DFT results

TlMo3Se3 (P6_3/m); r2SCAN; unscreened Drude ħω_p 1.71 eV; minimum unscreened ħω_p over polarizations 0.14 eV; lowest volume plasmon energy E_p 0.72 eV; onset of interband transitions 1.86 eV; above-plasmon transparency window width 1.13 eV; percentage of solar radiation absorbed by an opaque slab 61 %
Hf3Pd4In2 (P-3m1); r2SCAN; unscreened Drude ħω_p 2.32 eV; minimum unscreened ħω_p over polarizations 2.10 eV; lowest volume plasmon energy E_p 12.45 eV; plasmonic figure of merit −ε′/ε″ at 633 nm 0.07; percentage of solar radiation absorbed by an opaque slab 44 %; visible light transmittance of a 10 nm film 33 %
Ag4Al5 (P-1); r2SCAN; unscreened Drude ħω_p 6.44 eV; minimum unscreened ħω_p over polarizations 6.12 eV; plasmonic figure of merit −ε′/ε″ at 633 nm 1.2; percentage of solar radiation absorbed by an opaque slab 20 %; visible light transmittance of a 10 nm film 17 %; ⟨ε_2^inter⟩ (800–2500 nm) 71
Hf5Ru4Cu (P4/mmm); r2SCAN; unscreened Drude ħω_p 3.81 eV; minimum unscreened ħω_p over polarizations 2.91 eV; lowest volume plasmon energy E_p 12.99 eV; percentage of solar radiation absorbed by an opaque slab 47 %; visible light transmittance of a 10 nm film 23 %; energy width ΔE of the hyperbolic window 0.00 eV
Sr2AuAl6Si4 (R-3m); r2SCAN; unscreened Drude ħω_p 2.38 eV; minimum unscreened ħω_p over polarizations 1.68 eV; lowest volume plasmon energy E_p 13.97 eV; percentage of solar radiation absorbed by an opaque slab 58 %; visible light transmittance of a 10 nm film 29 %; energy width ΔE of the hyperbolic window 0.00 eV
Ti4GaC2Sb (P-6m2); r2SCAN; unscreened Drude ħω_p 3.91 eV; minimum unscreened ħω_p over polarizations 1.89 eV; lowest volume plasmon energy E_p 17.01 eV; plasmonic figure of merit −ε′/ε″ at 633 nm 0.18; percentage of solar radiation absorbed by an opaque slab 43 %; visible light transmittance of a 10 nm film 30 %
PdAu3Bi4 (Pmm2); r2SCAN; unscreened Drude ħω_p 6.75 eV; minimum unscreened ħω_p over polarizations 5.35 eV; lowest volume plasmon energy E_p 10.83 eV; plasmonic figure of merit −ε′/ε″ at 633 nm 0.69; percentage of solar radiation absorbed by an opaque slab 27 %; visible light transmittance of a 10 nm film 20 %
CaMgRh2Ge2 (P4mm); r2SCAN; unscreened Drude ħω_p 3.73 eV; minimum unscreened ħω_p over polarizations 3.64 eV; lowest volume plasmon energy E_p 15.50 eV; percentage of solar radiation absorbed by an opaque slab 49 %; visible light transmittance of a 10 nm film 29 %; energy width ΔE of the hyperbolic window 0.00 eV